According to r2SCAN+rVV10, RbNa2PS4 (P-421c) has a formation energy of -1.11 eV/atom.

At the r2SCAN level, Fe4Ni15Ru (No. 123) shows a magnetisation of 1.35 T and a spin polarisation at Fermi level of -54 %.

According to r2SCAN, TiNb3Ge2C2 (No. 156) has a volume of 14.1 Å³/atom.

According to r2SCAN, K5ThF9 (No. 36) has an electron Frohlich coupling of 5.55 and a mean longitudinal polar phonon of 36 meV.

At the HSE06 level, IrNiAg3Pt2 (No. 8) (in the IrNiCu2Ag3 lattice) (remark: doubtful: the cell isn't fully relaxed) shows a net magnetic moment of 0.28 μB/atom.

At the r2SCAN level, FePd4Au3 (No. 123) shows a nearest neighbours (Fe–Pd) of 2.59 Å and a nearest neighbours (Pd–Au) of 2.82 Å.

According to r2SCAN, SrMgAu (No. 129) has an elastic constant (C11) of 61.1 GPa, an elastic constant (C12) of 30.9 GPa, an elastic constant (C13) of 35.6 GPa, an elastic constant (C33) of 54.8 GPa, an elastic constant (C44) of 20.4 GPa and an elastic constant (C66) of 12.6 GPa.

At the r2SCAN+U level, ZnMnTeO6 (No. 150) shows a net magnetic moment of 0.00 μB/atom.